Simulation summary

- Cs$_{5}$SbSe$_{4}$Br$_{2}$ (#38): r2SCAN+rVV10 Cs 5p PDOS per atom integrated over occupied states 6.0, centroid of the occupied Cs 5p PDOS (E$_{VBM}$ = 0) -7.84 eV, Sb 5s PDOS per atom integrated over occupied states 1.4, centroid of the occupied Sb 5s PDOS (E$_{VBM}$ = 0) -9.86 eV, Sb 5p PDOS per atom integrated over occupied states 2.6, Se 4p PDOS per atom integrated over occupied states 4.9
- ferroelectric lithium tantalate (#161), oxygen-site vacancy (V$_\text{O}$): DD-RSH-CAM (remark: further charges may be stable) emission FWHM at 300 K for hole capture in charge state +1 0.73 eV
- NaSnBrF2 (P21/m): r2SCAN + SOC r2SCAN band gap with spin-orbit coupling 3.54 eV
- Rb3Y3PuTe8 (R-3m): r2SCAN+rVV10 calculated band gap 0.4 eV